{"compound": "La2ZnO4", "space_group": "Cmce", "method": "r2SCAN meta-GGA", "incompressibility [GPa]": 135}
{"compound": "Ge3PtSe4Te4", "space_group": "Cm", "method": "rVV10", "incompressibility [GPa]": 32}
{"compound": "Mn2FeTaO6", "space_group": "R3", "method": "r2SCAN+U", "incompressibility [GPa]": 182}
{"compound": "VW3", "space_group": "Immm", "method": "r2SCAN meta-GGA", "incompressibility [GPa]": 289}
{"compound": "Ag5BiMg4", "space_group": "P4/mmm", "method": "r2SCAN meta-GGA", "incompressibility [GPa]": 69}
{"compound": "CaPt6B2", "space_group": "P6/mmm", "method": "r2SCAN meta-GGA", "incompressibility [GPa]": 181}
{"compound": "Co2ScSn", "space_group": "Pm-3m", "method": "DFT-LDA", "remark": "doubtful", "incompressibility [GPa]": 140}
{"compound": "Ca24Co5O36Sc", "space_group": "P-3", "method": "r2SCAN+U", "incompressibility [GPa]": 121}
{"compound": "As2CsGa2O7Rb", "space_group": "Imm2", "method": "r2SCAN meta-GGA", "incompressibility [GPa]": 51}
{"compound": "C5H11Cl2N3", "space_group": "P2_1", "method": "r2SCAN+rVV10", "incompressibility [GPa]": 17}
{"compound": "BaFNaTe", "space_group": "P4/nmm", "method": "PET-MAD-S 1.6 (machine-learned potential)", "incompressibility [GPa]": 32}
{"compound": "Ba3Bi4O12", "space_group": "P4/mmm", "method": "r2SCAN meta-GGA", "incompressibility [GPa]": 121}
{"compound": "Mg2S2SeZn", "space_group": "Cmc2_1", "method": "r2SCAN meta-GGA", "incompressibility [GPa]": 61}
{"compound": "Al5AsSb4", "space_group": "I-4m2", "method": "PET-MAD-S 1.6 (machine-learned potential)", "incompressibility [GPa]": 54}
{"compound": "InSn3Sb", "space_group": "Cm", "method": "r2SCAN+rVV10", "incompressibility [GPa]": 56}
{"compound": "BaPt2S4", "space_group": "P2_1/m", "method": "r2SCAN meta-GGA", "incompressibility [GPa]": 56}
{"compound": "La4SbSnTe2", "space_group": "P2/m", "method": "r2SCAN+rVV10", "incompressibility [GPa]": 56}
{"compound": "Ag2O3S", "space_group": "P2_1/c", "method": "r2SCAN meta-GGA", "incompressibility [GPa]": 53}
{"compound": "F6GaTl", "space_group": "R-3", "method": "r2SCAN+rVV10", "incompressibility [GPa]": 43}
{"compound": "InAl2P3", "space_group": "Pmn21", "method": "PET-OMAD-S (machine-learned potential)", "incompressibility [GPa]": 76}
{"compound": "RuSi", "space_group": "Immm", "method": "r2SCAN meta-GGA", "incompressibility [GPa]": 245}
{"compound": "Sb5Si3Zr4", "space_group": "P-4m2", "method": "r2SCAN meta-GGA", "incompressibility [GPa]": 106}
{"compound": "In3PdSr2", "space_group": "Cm", "method": "r2SCAN meta-GGA", "incompressibility [GPa]": 46}
{"compound": "AlCa3", "space_group": "Pnma", "method": "r2SCAN meta-GGA", "incompressibility [GPa]": 25}